First-principles data

At the r2SCAN+U level, Mn2SnF8 in C2/m shows an elastic constant C11 of 154 GPa, an elastic constant C12 of 26.7 GPa, an elastic constant C13 of 56.7 GPa, an elastic constant C22 of 151 GPa, an elastic constant C23 of 46.5 GPa and an elastic constant C33 of 95.0 GPa.
At the r2SCAN with HSE06 band edges level, the Lu–ZrO2 interface (remark: a learned potential made the glass; doubtful) shows a Schottky barrier Φ_p of 4.281 eV.